DFT results

[r2SCAN] RbMnH3 (P63/mmc): cell volume (Z = 2) = 163.8 Å³